First-principles data

DFT-r2SCAN run on beta-TiFeH (Pmma) finished: energy above hull (E_hull) = 124 meV/atom, cohesive energy = 4.15 eV per atom, D(E_F) = 0.39 per eV per atom, bare Sommerfeld coefficient = 2.76 mJ/(mol K²), mass per unit volume = 5.94 g cm⁻³
DFT-r2SCAN run on YAu3 (Pm-3n) finished: energy above hull (E_hull) = 23 meV/atom, cohesive energy = 4.33 eV per atom, D(E_F) = 0.12 per eV per atom, bare Sommerfeld coefficient = 1.12 mJ/(mol K²), mass per unit volume = 14.12 g cm⁻³, formation enthalpy with spin-orbit coupling = -0.740 eV per atom
DFT-r2SCAN run on Ba2CuZn7 (P-4m2) finished: energy above hull (E_hull) = 71 meV/atom, cohesive energy = 1.99 eV per atom, D(E_F) = 0.55 per eV per atom, bare Sommerfeld coefficient = 13.0 mJ/(mol K²), mass per unit volume = 6.11 g cm⁻³
DFT-r2SCAN run on Yb2Pt2Pb (P4/mbm) finished: energy above hull (E_hull) = 13 meV/atom, cohesive energy = 4.63 eV per atom, D(E_F) = 1.08 per eV per atom, bare Sommerfeld coefficient = 12.70 mJ/(mol K²), mass per unit volume = 14.14 g cm⁻³, formation enthalpy with spin-orbit coupling = -0.980 eV per atom
DFT-r2SCAN run on FeCo4Ni7 (P-1) finished: energy above hull (E_hull) = 31 meV/atom, cohesive energy = 4.71 eV per atom, D(E_F) = 0.79 per eV per atom, bare Sommerfeld coefficient = 22.3 mJ/(mol K²), mass per unit volume = 9.09 g cm⁻³
DFT-r2SCAN run on CaRh6Sb3As (P-6m2) finished: energy above hull (E_hull) = 23 meV/atom, cohesive energy = 4.73 eV per atom, D(E_F) = 0.54 per eV per atom, bare Sommerfeld coefficient = 14.0 mJ/(mol K²), mass per unit volume = 9.53 g cm⁻³, formation enthalpy with spin-orbit coupling = -0.615 eV per atom
DFT-r2SCAN run on Cu2Ge (Pnma) finished: energy above hull (E_hull) = 117 meV/atom, cohesive energy = 3.77 eV per atom, D(E_F) = 0.29 per eV per atom, bare Sommerfeld coefficient = 2.04 mJ/(mol K²), mass per unit volume = 8.36 g cm⁻³
DFT-r2SCAN run on ErNi2B2C (I4/mmm) finished: energy above hull (E_hull) = 0.0 meV/atom, D(E_F) = 0.55 per eV per atom, bare Sommerfeld coefficient = 7.80 mJ/(mol K²), mass per unit volume = 8.34 g cm⁻³